* BiCuO2 in Pbca, orthorhombic: r2SCAN+U unit cell volume 580.8 Å³, number of formula units Z 8
* KCo2Te2 in Cmmm: r2SCAN unit cell volume 505.6 Å³, number of formula units Z 4
* Al3Cu in P4/mmm, tetragonal: PET-OMat-S (machine-learned potential) unit cell volume (Z = 1) 59.49 Å³
* CrF9Tl3Zn2 in C2/m, monoclinic: r2SCAN+U unit cell volume 432.6 Å³, number of formula units Z 2, volume per atom 14.42 Å³
* GeTa in P6_3/mmc, hexagonal: r2SCAN unit cell volume 86.99 Å³, number of formula units Z 2, volume per atom 21.75 Å³
* Mg2O6RhTa in R3, rhombohedral: r2SCAN unit cell volume (hexagonal axes) 321.9 Å³, number of atoms in the cell 30
* Hf2Os8Sc4TaW in P4/mmm, tetragonal: r2SCAN unit cell volume 260.0 Å³, number of atoms in the cell 16
* Br4KTl3 in Pm-3m, cubic: PBEsol unit cell volume 282.1 Å³, number of atoms in the cell 8
* BiS4Ta in C2/m, monoclinic: r2SCAN+rVV10 unit cell volume 282.7 Å³, number of formula units Z 2
* GeSiTi4 in I422, tetragonal: PET-OMat-S (machine-learned potential) unit cell volume 192.1 Å³, number of formula units Z 2
* MoWGe2Si2 in Cmmm: MS-PBEl unit cell volume (12 atoms) 170.2 Å³, volume per atom 14.19 Å³
* GaSiTa6 in Pm-3, cubic: HSE06 unit cell volume (8 atoms) 135.4 Å³, volume per atom 16.93 Å³
* Mg2SSe in P-4m2, tetragonal: PET-MAD-S 1.6 (machine-learned potential) unit cell volume 97.95 Å³, number of formula units Z 1
* brucite (H2MgO2): vdW-DF3-opt2 unit cell volume 40.15 Å³, number of formula units Z 1
* InNbO4 in P-1: HSE06 unit cell volume 275.8 Å³, number of atoms in the cell 24, volume per atom 11.49 Å³
* CuNiZr in P-62m, hexagonal: PBEsol unit cell volume (Z = 3) 129.9 Å³